Calculated properties

DFT (r2SCAN) predicts that the (101) surface of ZrNiGe in Pnma (ending in Ge over Zr) has a surface energy of 1.88 J/m².